crystal, symmetry, theory, result
Pd2Sn3, #164, MACE-MPA-0 (machine-learned potential), conventional cell volume 109.7 Å³; number of formula units Z 1
Sc5GeSe3S2, #8, HSE12s, conventional cell volume 463.6 Å³; number of formula units Z 2
RuSe4, C2/m, GGA-PBEsol, conventional cell volume (Z = 2) 205.1 Å³
cobalt monoboride, #62, HSE06, conventional cell volume (Z = 4) 59.33 Å³
CaCu2Al, #194, GGA-PBEsol, conventional cell volume 148.9 Å³; number of formula units Z 2
germanium(IV) nitride, #220, GGA-PBEsol, conventional cell volume 316.2 Å³; number of formula units Z 4
TaN, P63mc, GGA-PBEsol, conventional cell volume (Z = 2) 51.21 Å³; volume per atom 12.80 Å³
RbScS2, #194, GGA-PBEsol, conventional cell volume (Z = 2) 187.4 Å³
TaTi2C3, #164, AM05, conventional cell volume 61.52 Å³; number of atoms in the cell 6
HZO, #31, TM, conventional cell volume (12 atoms) 119.5 Å³; volume per atom 9.956 Å³
Ta5Pb, #65, GGA-PBEsol, conventional cell volume 221.2 Å³; number of formula units Z 2; volume per atom 18.43 Å³
Ag2BiPS4, #12, GGA-PBEsol, conventional cell volume 304.2 Å³; number of atoms in the cell 16; volume per atom 19.01 Å³